formula & symmetry & theory & reflectivity at 450 nm [%] & reflectivity at 550 nm [%] & reflectivity at 633 nm [%] & reflectivity at 650 nm [%] \\
\hline
MnCoRhAl & F$\bar{4}$3m & r2SCAN & 52 & 55 & 55 & 54 \\
L12 CoNi$_3$ & - & r2SCAN & 69 & 68 & 70 & 70 \\
Ba$_2$Pd$_5$Cu$_5$ & Pmmm & r2SCAN & 49 & 51 & 51 & 52 \\
Y$_5$Br$_8$ & C2/m & r2SCAN+rVV10 & 14 & 21 & 31 & 31 \\
YCrB$_4$ & Pbam & r2SCAN & 47 & 48 & 49 & 49 \\
Er2Ni3B6 & Cmmm & r2SCAN & 48 & 52 & 59 & 59 \\
Zr$_5$Ge$_2$Te & I4/mcm & r2SCAN & 46 & 46 & 50 & 50 \\
TmCoC$_2$ & Amm2 & r2SCAN & 39 & 34 & 39 & 39 \\
PbFCl-type europium oxychloride & P4/nmm & r2SCAN & 10 & 12 & 13 & 13 \\
NaCdIn$_2$ & Cmcm & r2SCAN & 70 & 68 & 67 & 67 \\
In15Sn4Bi & P4/mmm & r2SCAN & 87 & 86 & 85 & 85 \\
Ba2PdAu3Zn4 & P-4m2 & r2SCAN & 60 & 63 & 64 & 66 \\
CaC6 & R-3m & r2SCAN & 60 & 64 & 72 & 73 \\
Mg$_3$IrGa$_3$ & C2/m & r2SCAN & 59 & 60 & 65 & 66 \\
La6As2SeS3 & C2/m & r2SCAN+rVV10 & 25 & 18 & 8 & 7 \\
ZrNi$_{15}$Ge$_4$ & P4/mmm & r2SCAN & 53 & 64 & 68 & 69 \\